crystal; space group; case; theory; remark; result
C14H10N2O4PtS4; P-1, no. 2; -; r²SCAN+rVV10; -; "average QTAIM atomic volume of N 12.8 Å^3; average QTAIM atomic volume of H 4.8 Å^3; average QTAIM atomic volume of Pt 21.5 Å^3; average QTAIM atomic volume of C 9.1 Å^3; average QTAIM atomic volume of O 17.3 Å^3; average QTAIM atomic volume of S 25.6 Å^3"
Al10Nb; Fd-3m, no. 227; -; r²SCAN; -; "unscreened intraband plasma energy 2.40 eV; lowest plasmon excitation energy 16.20 eV; localised surface plasmon Q factor (−ε1/ε2) for 633 nm light 0.20; solar absorptance of an opaque sample 33 %; light transmittance τv of a 10 nm layer 12 %; mean interband ε″ (800–2500 nm) 65"
amorphous Ge27Si37Te36; -; -; r²SCAN+rVV10; a learned potential made the glass; "harmonic phonon specific heat at 500 K 0.316 J g⁻¹ K⁻¹; harmonic phonon specific heat at 600 K 0.320 J g⁻¹ K⁻¹"
SnNi4Mg; F-43m, no. 216; -; r²SCAN; -; "Ni–Ni nearest-neighbor distance 2.40 angstrom; NN Mg–Ni separation 2.82 angstrom; NN Ni–Sn separation 2.82 angstrom"
amorphous Ge25Sb17As14Se44; -; -; r²SCAN+rVV10; a learned potential made the glass; ρ 4.92 g cm⁻³
Al7AgBa2; P-4m2, no. 115; -; r²SCAN; -; "ωp 3.50 eV; rms band velocity at the Fermi level 5.57 ×10⁵ m/s; ρ0λ product 24.1 ×10⁻¹⁶ Ω m²; lowest Drude plasma frequency 2.39 eV; maximum plasma frequency 3.93 eV; ρλ product along the best axis 19.9 ×10⁻¹⁶ Ω m²"
wurtzite GaN; P63mc; C on Ga's site next to Mg on Ga's site; HSE06; -; "binding energy Eb for (C_Ga–Mg_Ga)⁺ from C_Ga²⁺ + Mg_Ga⁻ (isolated defects minus complex) 1.44 eV; binding energy Eb for (C_Ga–Mg_Ga)⁰ from C_Ga⁺ + Mg_Ga⁻ (isolated defects minus complex) 0.66 eV"
theta-aluminum(III) oxide; -; complex of hydrogen at an interstitial site and silicon at the aluminum position (H_i–Si_Al); r²SCAN; -; trap level Et − Ev (2+/0) 2.72 eV